Calculated properties

We ran derived from DFT (r2SCAN) on Mg4ZnS5 (R3m) and found that its E_g (r2SCAN starting point of G0W0) is 3.26 eV.